Q: What does r²SCAN+rVV10 give for intermetallic Au5Li (space group P4/mmm)?
A: The cell volume is 98.50 Å³ and the number of atoms in the cell is 6.

Task: estimate the r2SCAN result for the scandium nickel germanide ScNi4Ge (space group F-43m).
Answer: unit-cell volume 301.9 Å³ and number of formula units Z 4

Task: estimate the r²SCAN+rVV10 result for ferberite (iron tungstate) (space group P2/c).
Answer: unit cell volume (12 atoms) 130.9 Å³

Task: estimate the r2SCAN result for intermetallic Ti3W5 (space group Im-3m).
Answer: unit-cell volume (Z = 2) 252.9 Å³

Task: estimate the r2SCAN result for the nickel silicide Ni7Si (space group Fm-3m).
Answer: volume of the unit cell (Z = 4) 335.7 Å³

Q: What does PET-OMAD-S (machine-learned potential) give for Ti2N2S (space group P-3m1)?
A: The cell volume V is 59.02 Å³, the number of atoms in the cell is 5 and the volume per atom is 11.80 Å³.

Q: What does r²SCAN+rVV10 give for TlCu2TeCl8 (space group P-1)?
A: The unit cell volume is 298.6 Å³ and the number of formula units Z is 1.

Task: estimate the r2SCAN result for Mg2Co3 (space group C2/m).
Answer: volume of the conventional unit cell 691.0 Å³ and number of formula units Z 10

Task: estimate the PET-OMat-S (machine-learned potential) result for CuPbF6 (space group R-3).
Answer: cell volume (hexagonal axes, Z = 3) 365.6 Å³

Q: What does HSEsol give for MgSO4 (space group Cmcm)?
A: The volume of the unit cell is 261.1 Å³ and the number of atoms in the cell is 24.

Task: estimate the EAM (force field) result for Ti5Ta (space group P-62m).
Answer: conventional cell volume 106.6 Å³ and number of formula units Z 1

Q: What does r2SCAN give for NiAs-type rhodium monotelluride?
A: The unit cell volume (4 atoms) is 79.92 Å³.

Q: What does r2SCAN give for intermetallic LaTh3Al8 (space group Pmmn)?
A: The volume of the conventional unit cell (Z = 4) is 1142 Å³.

Task: estimate the PBE result for AsVO4 (space group Cmcm).
Answer: unit-cell volume (Z = 4) 289.7 Å³

Q: What does PBEsol give for intermetallic RePd5 (space group Cmmm)?
A: The volume of the unit cell (12 atoms) is 173.4 Å³ and the volume per atom is 14.45 Å³.

Task: estimate the r2SCAN result for Ru2VGa (space group P4/mmm).
Answer: volume of the unit cell 53.52 Å³ and number of formula units Z 1